DFT results

1. CrFe₅Pt₆ (Cmmm): r2SCAN shortest Fe–Pt bond length 2.68 Å, shortest Cr–Pt bond length 2.69 Å
2. Y₂Ni₄GeSi₃ (P4̄m2): r2SCAN shortest Ni–Si bond length 2.31 Å, shortest Ni–Ge bond length 2.34 Å, shortest Y–Si bond length 3.03 Å